Computed values

Sr$_{4}$BiBr$_{5}$ [C2/m, monoclinic] by HSE06 hybrid DFT -> unit cell volume (Z = 2) 800.3 Å³, volume per atom 40.01 Å³
Sc$_{4}$PAsBi$_{2}$ [P2/m, monoclinic] by HSE06 hybrid DFT -> cell volume V (8 atoms) 183.5 Å³, volume per atom 22.94 Å³
MoWCo$_{3}$ [Cc, monoclinic] by GGA-PBEsol -> conventional cell volume 243.0 Å³, number of atoms in the cell 20, volume per atom 12.15 Å³
Nb [Im-3m] by revPBE -> unit cell volume 36.92 Å³, number of atoms in the cell 2, volume per atom 18.46 Å³
Er$_{3}$Ni$_{13}$B$_{2}$ [P6/mmm, hexagonal] by r2SCAN meta-GGA -> cell volume (Z = 1) 221.6 Å³
β-InSe by r2SCAN+rVV10 -> unit cell volume (Z = 4) 236.6 Å³, volume per atom 29.57 Å³
CsKTl$_{2}$O$_{2}$ [Cm, monoclinic] by GGA-PBEsol -> volume of the conventional unit cell 309.4 Å³, number of formula units Z 2
B1 BaO by DFT-LDA -> cell volume V (Z = 4) 160.8 Å³, volume per atom 20.10 Å³
LuCo$_{4}$Ni [P-6m2, hexagonal] by GGA-PBE -> unit cell volume 80.36 Å³, number of atoms in the cell 6
BaTa$_{2}$O$_{6}$ [Pbam, orthorhombic] by N12 -> volume of the conventional unit cell 245.4 Å³, number of atoms in the cell 18, volume per atom 13.63 Å³
CrWO4 [C2/m] by r2SCAN meta-GGA -> unit-cell volume (Z = 4) 250.6 Å³, volume per atom 10.44 Å³
Pd$_{6}$Ag$_{5}$Sb [Immm, orthorhombic] by r2SCAN meta-GGA -> cell volume V (24 atoms) 392.9 Å³
Y$_{3}$ZrTiPt$_{3}$ [P-31m, trigonal] by r2SCAN meta-GGA -> cell volume V 344.2 Å³, number of formula units Z 2
YFeW$_{2}$O$_{8}$ [P-1, triclinic] by r2SCAN+U -> volume of the conventional unit cell 288.5 Å³, number of formula units Z 2
NaSbBr$_{2}$F$_{4}$ [P4$_{2}$/m, tetragonal] by r2SCAN meta-GGA -> unit-cell volume 345.8 Å³, number of formula units Z 2, volume per atom 21.61 Å³
In$_{4}$Al$_{2}$AsPSb$_{4}$ [C2, monoclinic] by DFT-LDA -> conventional cell volume 706.2 Å³, number of formula units Z 2
IrSb$_{3}$ [Im-3, cubic] by vdW-DF3-opt2 -> unit cell volume (32 atoms) 817.6 Å³
Sr$_{2}$Cu$_{2}$SSeF$_{2}$ [P4mm, tetragonal] by SevenNet-l3i5 (machine-learned potential) -> unit cell volume 143.3 Å³, number of atoms in the cell 8
ZnHgIn$_{4}$S$_{8}$ [F-43m, cubic] by revPBE -> cell volume 1323 Å³, number of formula units Z 4
B20 CoSi [P213] by GGA-PBE -> cell volume V 86.97 Å³, number of atoms in the cell 8
PbZn4Se5 [I-4m2] by GGA-PBEsol -> unit cell volume (Z = 2) 500.9 Å³
Sr₆SeTeS₄ [C2] by r2SCAN meta-GGA -> cell volume (24 atoms) 715.9 Å³, volume per atom 29.83 Å³
ScZr$_{2}$Rh [I4/mmm, tetragonal] by r2SCAN meta-GGA -> unit-cell volume 322.6 Å³, number of formula units Z 4, volume per atom 20.16 Å³
K$_{7}$P$_{3}$ [P2$_{1}$/m, monoclinic] by r2SCAN+rVV10 -> conventional cell volume 688.4 Å³, number of formula units Z 2, volume per atom 34.42 Å³